Calculated properties

Y$_4$RhS$_3$ (space group Cmmm, No. 65)
functional: r2SCAN
cell volume V (16 atoms): 351.8 Å³